First-principles data

Calculations on orthorhombic Ni₈Si₂P (space group Immm, No. 71) with r2SCAN yield an electric field gradient Vzz at Si of -0.33 ×10²¹ V/m², a η of the EFG at Si of 0.33, an electric field gradient Vzz at P of 2.12 ×10²¹ V/m² and a η of the EFG at P of 0.20.
With HSE06+D3(BJ), we obtain for tetragonal V₅Se₂ (space group I4/mmm, No. 139) a calculated electronic band gap of 0.0 eV.
With r2SCAN, we obtain for hexagonal NbRhGe (space group P6̄m2, No. 187) an occupation n_4p per Ge atom of 2.8 and an EF-referenced center of mass of the occupied Ge 4p partial DOS of -4.09 eV.
Calculations on tetragonal TiCo₃Al₂ (space group P4/mmm, No. 123) with LDA yield an average volume per atom of 11 Å³/atom.
With r2SCAN, we obtain for cubic ScCu₄In (space group F4̄3m, No. 216) an average volume per atom of 14 Å³/atom.
Calculations on N on Te's site in Cu2CdGeTeS3 (space group Cm) (in the growth that favours it most) with r2SCAN with HSE06 band edges yield an energy of formation for net charge 0 with the electron chemical potential at the VBM of 3.21 eV and an energy of formation for net charge -1 with the electron chemical potential at the VBM of 3.26 eV.
With r2SCAN, we obtain for orthorhombic SrB₄S₇ (space group Pmn2₁, No. 31) a C11 of 126 GPa, a C12 of 40.9 GPa, a C13 of 32.2 GPa, a C22 of 157 GPa, a C23 of 21.5 GPa and a C33 of 167 GPa.
With r2SCAN+rVV10, we obtain for rhombohedral CrGeSe₃ (space group R3̄, No. 148) (at 600 K) a median group velocity of heat-carrying phonons along the direction of lowest thermal conductivity of 1.4 km s⁻¹ and a median phonon scattering time for heat-carrying modes in the direction of poorest heat conduction of 37 ps.
Calculations on tetragonal Zr₄RhGa (space group I422, No. 97) with r2SCAN yield an electric field gradient Vzz at Ga of 4.39 ×10²¹ V/m², a η of the EFG at Ga of 0.00, an unsigned quadrupole coupling constant (QCC) of Ga of 18.2 MHz and a maximum gallium nuclear quadrupole resonance (NQR) frequency of 9.08 MHz.
Calculations on orthorhombic Ca₂MgSb₂ (space group Cmc2₁, No. 36) with r2SCAN+rVV10 (remark: without LO-TO splitting) yield a maximum zone-center phonon frequency (no LO-TO splitting) of 277 cm^-1.
With HSE06, we obtain for MgZnSnF6 (space group P312) a calculated electronic band gap of 5.0 eV.
Calculations on Mn2AlGe (space group I4mm) (-1% uniaxial strain along [110]) with r2SCAN yield a lowest Γ-point phonon frequency excluding acoustic modes (imaginary reported as negative) of 115.2 cm^-1.
With r2SCAN, we obtain for tetragonal Sr₂Zn₃InSn₄ (space group P4̄m2, No. 115) a real part of the relative permittivity at 633 nm of 5.1 and an ε2 at 633 nm of 28.
Calculations on the point defect Co_{Mg} in trigonal Na₁₄Mg₂Te₉ (space group P3̄, No. 147) with r2SCAN+rVV10 with HSE06 band edges yield a no. of unpaired electrons for defect charge +1 of 4, a no. of unpaired electrons for defect charge 0 of 3 and a no. of unpaired electrons for defect charge -1 of 2.
With r2SCAN, we obtain for orthorhombic LaGe₅ (space group Immm, No. 71) a Tc (μ* = 0.10) of 9.2 K and a Tc (μ* = 0.16) of 6.4 K.
With PBEsol, we obtain for rhombohedral Er₂SbSe (space group R3̄m, No. 166) an average volume per atom of 26 Å³/atom.
With PET-OMAD-S (machine-learned potential), we obtain for Au2In4Bi (space group I4mm) (remark: without LO-TO splitting) a maximum zone-center phonon frequency (no LO-TO splitting) of 112 cm^-1.
With r2SCAN+rVV10, we obtain for triclinic C₁₂H₁₆BrFN₂Pd (space group P1̄, No. 2) an energy above hull (E_hull) of 213 meV per atom, a cohesive energy of the solid of 4.58 eV atom⁻¹ and a volumetric mass density of 1.96 g/cm3.
With HSE06, we obtain for cubic calcium metasilicate perovskite (space group Pm3̄m, No. 221) (-2.25% biaxial strain in the (001) plane) a conduction-band effective mass of 0.39 m₀.
Calculations on monoclinic Al₂B₄AsP₅ (space group Cm, No. 8) with r2SCAN+rVV10 (remark: doubtful) yield a conduction-band effective mass of 0.38 m₀.
With r2SCAN, we obtain for orthorhombic KLi₂BO₃ (space group Pnma, No. 62) an energy above hull (E_hull) of 0.0 meV per atom, a cohesive energy of the solid of 5.00 eV atom⁻¹ and a volumetric mass density of 2.28 g/cm3. As measured, it has a density of 2.2 g/cm³ (single crystal, directly measured density).
With MACE-MPA-0 (machine-learned potential), we obtain for rhombohedral Sc₃Al₂Ga₂N₇ (space group R3m, No. 160) an average volume per atom of 10 Å³/atom.
With r2SCAN, we obtain for orthorhombic Co₄GaAl₂Sn (space group Pmmm, No. 47) a mean interatomic distance between tin and its 8 nearest neighbouring atoms of 2.567 Å.
Calculations on Ca3Al2Sn2 (space group Immm) with r2SCAN yield a nearest-neighbour spacing d(Al–Al) of 2.50 Å, a nearest-neighbour Al–Sn distance of 2.68 Å and a nearest-neighbour Ca–Al distance of 3.27 Å.
Calculations on monoclinic Au₃PSSe₃ (space group Cm, No. 8) with PET-OMAD-S (machine-learned potential) yield a formation energy from the elements of 0.0 eV atom⁻¹.
With PBEsol, we obtain for orthorhombic VWNi₈ (space group Pmmn, No. 59) (2 + 2 superlattice) an average volume per atom of 11 Å³/atom.
With r2SCAN, we obtain for NaNd2IrO6 (space group P21/c) an avg. on-site spring constant k of Na of 103 N/m, an avg. on-site spring constant k of Nd of 183 N/m, an avg. on-site spring constant k of Ir of 683 N/m and an avg. on-site spring constant k of O of 183 N/m.
Calculations on Ti6Ni5Rh (space group C2/m) with r2SCAN yield a ρλ figure of merit along the worst transport axis of 22.7 ×10⁻¹⁶ Ω m² and a degree of spin polarization of the current of 15 %.
Calculations on orthorhombic Ta₃Se₂ (space group Aem2, No. 39) with r2SCAN+rVV10 yield a bulk-to-shear modulus ratio of 1.58, a vl of 3.96 km s⁻¹, a transverse acoustic velocity of 2.32 km s⁻¹, a mean sound speed of 2.57 km s⁻¹, a T_Debye of 283 K and a theoretical minimum κL of 0.65 W/m·K.
Calculations on orthorhombic Ni₅In (space group Cmmm, No. 65) with r2SCAN yield a total magnetic moment per atom of 0.4 μB/atom.
Calculations on tetragonal FeNi₂Al₄ (space group I4/mmm, No. 139) with r2SCAN yield an average volume per atom of 13 Å³/atom.
Calculations on monoclinic Sc₃NiGe₃ (space group C2/m, No. 12) with r2SCAN yield a shear modulus of 66.0 GPa, a modulus of elasticity of 165 GPa, a Poisson coefficient of 0.25, a volumetric mass density of 5.56 g/cm3, a bulk modulus of 108 GPa and a universal anisotropy factor AU of 0.07.